We ran r2SCAN+rVV10 on Ta4Os (space group #87) and found that its volume of the conventional unit cell (Z = 2) is 169.3 Å³ and its volume per atom is 16.93 Å³.
We ran PET-OMat-S (machine-learned potential) on AuAg4CuSn4 (space group #6) and found that its volume of the conventional unit cell is 219.8 Å³ and its number of formula units Z is 1.
When BaSr3MnO5 (space group #59) is calculated with r2SCAN+U, the volume of the conventional unit cell is 340.0 Å³, the number of formula units Z is 2 and the volume per atom is 17.00 Å³.
When WInO4 (space group P-3m1) is calculated with r2SCAN meta-GGA, the volume of the conventional unit cell (12 atoms) is 220.1 Å³ and the volume per atom is 18.34 Å³.